With SOGGA, we obtain for Al3Ti2 in Fdd2, #43 (remark: doubtful: it includes the strain energy of another functional's geometry) a formation enthalpy of -0.38 eV atom⁻¹.

Calculations on Cu4Sr3 in Cmcm, #63 with DFT-r2SCAN yield a formation enthalpy of 0.00 eV atom⁻¹.

With DFT-r2SCAN, we obtain for NbWNi6 in Pmm2 a formation enthalpy of -0.18 eV atom⁻¹.

With DFT-r2SCAN, we obtain for CuFe2HK2S4 in Aem2, #39 a formation enthalpy of -0.72 eV atom⁻¹.

Calculations on Br6CdCsIn in P312, #149 with r2SCAN+rVV10 yield a formation enthalpy of -1.25 eV atom⁻¹.

With AM05, we obtain for BaGa4Al3 in P4/mmm a formation enthalpy of -0.21 eV atom⁻¹.

Calculations on SrSc2Mg9 in R-3m with DFT-r2SCAN yield a formation enthalpy of -0.01 eV atom⁻¹.

With r2SCAN+U, we obtain for F10Fe3Li5O2 in P1, #1 a formation enthalpy of -2.69 eV atom⁻¹.

Calculations on Ni6P4Sc in P-6m2, #187 with r2SCAN-L (remark: doubtful: it includes the strain energy of another functional's geometry) yield a formation enthalpy of -0.65 eV atom⁻¹.

Calculations on a chemically disordered alloy of CuAlSSe in I-42d, #122 with DFT-r2SCAN yield a formation enthalpy of -0.85 eV atom⁻¹.

Calculations on CaAlPaO5 in C2/c with DFT-r2SCAN yield a formation enthalpy of -3.53 eV atom⁻¹.

Calculations on B2FeTa2 in P4/mbm, #127 with DFT-r2SCAN yield a formation enthalpy of -0.72 eV atom⁻¹.

Calculations on ZnSiSb2 in I-42d with HSE06+D3 yield a formation enthalpy of 0.03 eV atom⁻¹.

Calculations on CuInO5V in P21/c, #14 with DFT-r2SCAN yield a formation enthalpy of -1.90 eV atom⁻¹.

Calculations on Cu5ZnAl2 in I41/amd with DFT-r2SCAN yield a formation enthalpy of -0.19 eV atom⁻¹.

With DFT-r2SCAN, we obtain for AuCuTiZn in F-43m, #216 a formation enthalpy of -0.24 eV atom⁻¹.

With DFT-r2SCAN, we obtain for perovskite LaO3Pd a formation enthalpy of -2.15 eV atom⁻¹.

With rVV10, we obtain for AsCO3 in R-3m, #166 a formation enthalpy of -1.04 eV atom⁻¹.

With PBE0, we obtain for F2La2LiLuO8Si2 in P21, #4 a formation enthalpy of -3.42 eV atom⁻¹.

Calculations on Ag2Cl8RhTl in P2/m, #10 with r2SCAN+rVV10 yield a formation enthalpy of -0.83 eV atom⁻¹.

With r2SCAN+D3(BJ), we obtain for SrCuBi in I41md a formation enthalpy of -0.57 eV atom⁻¹.

Calculations on a chemically disordered alloy of ScxMn1−xB2 (x = 0.5) in P6/mmm, #191 with DFT-r2SCAN yield a formation enthalpy of -0.59 eV atom⁻¹.

Calculations on Ti5MoN6 in C2/m with DFT-PBEsol yield a formation enthalpy of -1.67 eV atom⁻¹.

Calculations on AgGe2SnTe4 in P2/m, #10 with PET-OMat-S (machine-learned potential) yield a formation enthalpy of -0.12 eV atom⁻¹.

With r2SCAN+rVV10, we obtain for CdNa2PaSe4 in P2/m, #10 a formation enthalpy of -1.33 eV atom⁻¹.

Calculations on NiPtTa5Ti in Pmm2, #25 with SevenNet-0 (machine-learned potential) yield a formation enthalpy of -0.24 eV atom⁻¹.

Calculations on TiS3 in P21/m with r2SCANh yield a formation enthalpy of -1.16 eV atom⁻¹.

Calculations on SrPdAg4 in P-6m2 with vdW-DF-cx yield a formation enthalpy of -0.27 eV atom⁻¹.

With RPA@r2SCAN, we obtain for VRhGe in F-43m a formation enthalpy of -0.43 eV atom⁻¹.

Calculations on B4CrCuNb4 in P4/m, #83 with rev-vdW-DF2 yield a formation enthalpy of -0.61 eV atom⁻¹.

Calculations on Pb2Te3 in C2/c, #15 with r2SCAN+rVV10 yield a formation enthalpy of -0.31 eV atom⁻¹.

With PET-OMAD-S (machine-learned potential), we obtain for AsBi2Nb2Ta in Imm2, #44 a formation enthalpy of 0.03 eV atom⁻¹.